r2SCAN meta-GGA gives Ag2ZrIn (P4mm) a resistivity–mean free path product along the worst axis of 12.7 ×10⁻¹⁶ Ω m².